First-principles data

Pd₃Pb₂Sb (P6₃/mmc) was studied in r²SCAN+rVV10, where its volume equals 21.1 A^3/atom.
Ba₂BiVO₆ (Cmc2₁) was studied in r²SCAN shifted to the HSE06 gap, where its photon energy at which the direct absorption coefficient reaches 1 μm⁻¹ equals 4.29 eV, its theoretical offset of the absorption onset above the band gap equals 0.26 eV, its photon energy at which the direct absorption coefficient reaches 10 μm⁻¹ equals 5.07 eV, its absorption coefficient at 589 nm from direct transitions equals 0.00 per μm and its theoretical maximum power conversion efficiency of a 0.5 μm thick solar cell from direct absorption equals 0.0 %.
Within r²SCAN+rVV10, La₆GeSb₂S₃ (C2/m) is found to have a sulfur 3p density of states at the Fermi energy per eV per sulfur atom of 0.048.
C₆H₄ClNO₂ (P1) (at 4 GPa) was studied in HSE06+D3(BJ) (remark: without LO-TO splitting), where its highest Γ-point phonon frequency equals 3276 cm⁻¹.
Nb₂CuSn (P4/mmm) was studied in optPBE-vdW, where its lowest optical-branch frequency at the BZ center (negative for an imaginary mode) equals 117.7 cm⁻¹.
Within HSE06 + SOC, mobile holes (h⁺) in ordered Cd₀.₇₅Zn₀.₂₅O (Pmn2₁) is found to have a (S²σ/τ)_max at T = 300 K subject to abs(S) ≥ 100 μV/K of 11 ×10¹⁰ W/(m K² s).
Within r²SCAN+rVV10, a ZrTe(10-11) (P-6m2)/Ti₉Se₂(010) (Pbam) junction is found to have a work of separation of 2.11 J/m^2, a d_min (film–substrate) of 2.64 Å and a work function of the film minus that of the substrate of -0.764 eV.
Within HSE12, AgAuIn₂ (P4/mmm) (at 10 GPa) is found to have a N(E) within ~0.2 eV of EF of 0.222 states/eV per atom.